Simulation summary

1. orthorhombic Be3I4Br2 (space group Pna21): HSE06+D3 unit cell volume (36 atoms) 1094 Å³
2. hexagonal ScZrPd4Ga2 (space group P-6m2): DFT (PBEsol) unit cell volume (8 atoms) 133.4 Å³, volume per atom 16.67 Å³
3. hexagonal Na3As (sodium arsenide) (space group P63/mmc): CHGNet 0.3.0 (machine-learned potential) unit cell volume 205.0 Å³, number of formula units Z 2, volume per atom 25.63 Å³
4. cubic Pd6InPb (space group Fm-3m): r2SCAN meta-GGA unit cell volume 525.4 Å³, number of formula units Z 4, volume per atom 16.42 Å³